DFT results

Within HSE06+SOC, positive charge carriers (holes) in Cu2BaSiTe4 in I222, #23 is found to have a Seebeck coefficient at 900 K (doping 1e+18 per cm³) of 195 μV/K, a Seebeck coefficient at 900 K (doping 1e+19 per cm³) of 331 μV/K and a Seebeck coefficient at 900 K (doping 1e+20 per cm³) of 158 μV/K.

Within DFT-r2SCAN, brezinaite (Cr3S4) in C2/m, #12 is found to have a states at the Fermi level per eV per atom of its element (Cr 3d) of 0.32 and a states at the Fermi level per eV per atom of its element (S 3p) of 0.057.

an AlGaAs (Al content 18.75%)/Al0.125Ga0.875As0.625P0.375 heterostructure (substrate: AlAs(001)) was studied in HSE06+SOC, where its electron barrier from the first layer into the second equals 0.130 eV, its hole barrier from the first layer into the second equals 0.0609 eV, its calculated first layer's gap equals 1.51 eV and its calculated second layer's gap equals 1.70 eV.

Within DFT-r2SCAN, NbMg2N3 in C2/c, #15 is found to have a volume of 12.3 Å³/atom.

C on Si's site next to interstitial H in beta-Si3N4 in P63/m was studied in DFT-HSE06, where its transition level above valence band (+1/-1) equals 2.88 eV, its transition level below conduction band (+1/-1) equals 2.89 eV, its transition level above valence band (-1/-3) equals 4.54 eV and its transition level below conduction band (-1/-3) equals 1.24 eV.

Within PBEsol+DMFT at 600 K with a fixed double counting, Cr3Co7Ga6 in R-3m is found to have a magnetic ions' share of the states at the poorer edge of the gap by DMFT, taken as 0 if there is no gap or a wide band sets it of 0.00 %.

Within r²SCAN+rVV10, the random-alloy phase of Hf0.741Ti0.259Se2 in P-3m1, #164 is found to have a mean nearest neighbour distances (Hf–Se) of 2.66 Å and a mean nearest neighbour distances (Ti–Se) of 2.58 Å.

BiCu2AlSe4 in I-42m was studied in r²SCAN+SOC (remark: The undoped crystal's own electrons and holes change the coefficient by 10 μV/K or more up to 10¹⁹ per cm³ at 300 K, up to 10²⁰ at 600 K and up to 10²⁰ at 900 K, and the second set's often at heavier doping and lower temperature too. Those values hang on the gap, and on giving electrons and holes the same relaxation time. r2SCAN usually makes a gap too narrow. HSE06 gives these bands a gap of 0.38 eV), where its undoped conductivity over relaxation time (300 K) equals 0.26 ×10¹⁸ per Ω m s, its undoped conductivity over relaxation time (600 K) equals 2.2 ×10¹⁸ per Ω m s and its undoped conductivity over relaxation time (900 K) equals 5.3 ×10¹⁸ per Ω m s.

Fe23O25 in P-1, #2 was studied in r²SCAN+U, where its bulk over shear modulus equals 2.52, its longitudinal sound speed equals 6.80 km/s, its transverse sound speed equals 3.47 km/s, its mean sound speed equals 3.89 km/s, its Debye temperature equals 531 K and its minimum lattice thermal conductivity equals 1.6 W/(m K). As measured, Fe0.92O (alloy, rock salt, Fm-3m) has a longitudinal speed of sound of 6.538 km/s (single crystal, 298 K, Hill average from single-crystal constants, resonance), a transverse speed of sound of 2.849 km/s (298 K, Hill average of single-crystal constants, resonance) and a Debye temperature of 440.8 K (single crystal, 298 K, from elastic constants, Hill average from single-crystal constants).

Within r²SCAN+rVV10 with HSE06 band edges, Ag on Ga's site in AgGaSiSe4 in I-4 (remark: further charges may be stable) is found to have a transition level above valence band (-1/-2) of 1.27 eV and a transition level below conduction band (-1/-2) of 1.38 eV.

The (110) surface plane of Mo3Si4 in I4/mmm, #139 (outermost layer Mo3Si4, subsurface Mo3Si4) was studied in DFT-r2SCAN, where its outer atoms move out from slab middle (Mo) equals -0.11 Å and its outer atoms move out from slab middle (Si) equals 0.04 Å.

Holes in BiInTe in Pnma was studied in HSE06+SOC, where its Seebeck coefficient at 300 K (doping 1e+18 per cm³) equals 455 μV/K, its Seebeck coefficient at 300 K (doping 1e+19 per cm³) equals 261 μV/K, its Seebeck coefficient at 300 K (doping 1e+20 per cm³) equals 108 μV/K and its Seebeck coefficient at 300 K (doping 1e+21 per cm³) equals 29 μV/K.

LuPd(110) on a SrN6(011) substrate was studied in r²SCAN+rVV10 with HSE06 band edges (remark: this method failed a lab check: a barrier's change between two metals on one substrate), where its electron barrier equals 1.53 eV and its hole barrier equals 3.39 eV.

VReS3Te in P3m1, #156 was studied in rVV10, where its lowest optical phonon at the zone centre (negative if imaginary) equals 22.21 cm⁻¹.

Within r²SCAN+rVV10 with HSE06 band edges, V3Sn(111) on a BeO(10-10) substrate (remark: this method failed a lab check: a barrier's change between two metals on one substrate) is found to have an electron barrier of 4.41 eV and a hole barrier of 5.19 eV.

Positive charge carriers (holes) in RuBiSe in P21/c, #14 was studied in HSE06+SOC, where its Seebeck coefficient at 900 K (doping 1e+18 per cm³) equals 163 μV/K, its Seebeck coefficient at 900 K (doping 1e+19 per cm³) equals 483 μV/K, its Seebeck coefficient at 900 K (doping 1e+20 per cm³) equals 316 μV/K and its Seebeck coefficient at 900 K (doping 1e+21 per cm³) equals 142 μV/K.

Within r²SCAN+SOC, positive charge carriers (holes) in YKP2O7 in Cmcm, #63 is found to have a highest power factor over relaxation time (300 K) of 13 ×10¹⁰ W/(m K² s), a highest power factor over relaxation time (600 K) of 24 ×10¹⁰ W/(m K² s) and a highest power factor over relaxation time (900 K) of 26 ×10¹⁰ W/(m K² s).

Ho on Pb's site in pre-perovskite PbTiO3 in I4/m (in the growth that favours it most) was studied in r²SCAN with HSE06 band edges (remark: further charges may be stable), where its formation energy with Fermi level at valence band top (charge +1) equals -1.12 eV and its formation energy with Fermi level at valence band top (charge 0) equals 2.25 eV.

The (001) surface of Pd9Te4 in P21/c (ending in Te over Pd4Te) was studied in DFT-r2SCAN, where its surface energy equals 0.76 J/m2.

Within r²SCAN+rVV10, MnS2 in Pnnm, #58 is found to have a density of 3.84 g/cm³, an energy above competing phases of 146 meV/atom, a cohesive energy of 3.86 eV/atom and a states at Fermi level of 0.25 per eV per atom. Experiment gives MnS2 (hauerite, Pa-3) a density of 3.5 g/cm³.

ordered Hf0.5Zr1.5BiAs in P3m1, #156 was studied in DFT-r2SCAN, where its bulk modulus equals 108 GPa.

Within WC, WGe2 in I4/mmm is found to have a formation energy of -0.02 eV/atom.

Within HSE06+SOC, a Ge/SiGe (Ge content 65.625%) heterostructure (substrate: Ge(001)) is found to have an electron barrier from the first layer into the second of -0.179 eV, a hole barrier from the first layer into the second of 0.200 eV, a calculated first layer's gap of 0.716 eV and a calculated second layer's gap of 0.737 eV.

Within DFT-r2SCAN, Sn2Pd3P in Cmc21, #36 is found to have a states at the Fermi level of 0.30 per eV per atom.

Within DFT-r2SCAN, the 119Sn Mössbauer effect in Sn4Al2La3 in C2/m, #12 is found to have a mean isomer shift against CaSnO3 or SnO2 of 1.92 mm/s.

Within r²SCAN+rVV10, Cs6HI3Cl2 in C2/m is found to have a quadrupole coupling size (Cl) of 1.31 MHz and a highest NQR line (Cl) of 0.656 MHz.

Within r²SCAN+rVV10, Bi2Ga3Ba2 in C2/m, #12 is found to have a formation energy of -0.62 eV/atom.

Within DFT-r2SCAN, Hf2GeSb in P63/mmc, #194 is found to have an electrons per atom (filled shells, Sb 5s) of 1.5, a band centre from the Fermi level (filled shells, Sb 5s) of -9.84 eV, an electrons per atom (filled shells, Sb 5p) of 3.6 and a band centre from the Fermi level (filled shells, Sb 5p) of -3.10 eV.

Within DFT-r2SCAN, ScCuBi2S5 in Cmc21, #36 is found to have an electron effective mass of 0.40 m_e.

PbMnInBr5 in C2/c was studied in r²SCAN+U+rVV10, where its band centre from the valence band top (filled shells, In 5s) equals -1.99 eV, its electrons per atom (filled shells, In 5p) equals 0.8, its electrons per atom (filled shells, Br 4p) equals 5.5 and its band centre from the valence band top (filled shells, Br 4p) equals -2.03 eV.

Within DFT-HSE06, bixbyite In2O3 in Ia-3, #206 is found to have a calculated band gap of 2.63 eV. Measurements on it find a band gap of 2.8 eV (cubic, direct).

Sn4Au3AgCa2 in P-4m2, #115 was studied in DFT-r2SCAN, where its interband ε2 (0.5 eV) equals 68, its interband ε2 (0.75 eV) equals 30, its interband ε2 (1 eV) equals 20, its interband ε2 (1.25 eV) equals 29, its interband ε2 (1.5 eV) equals 12 and its interband ε2 (2 eV) equals 9.9.